DFT results

DFT-r2SCAN run on Au3Sb2 in R-3m finished: dNN(Au–Au) = 2.79 Å, distance between the nearest gold and antimony atoms = 2.79 Å
DFT-HSE06 run on InAuNi2 in P4/mmm finished: Hill-averaged shear modulus GH = 64.30 GPa, VRH-averaged elastic modulus E = 169.7 GPa, C11 = 231.3 GPa, C12 = 110.8 GPa, C13 = 134.0 GPa, C33 = 193.1 GPa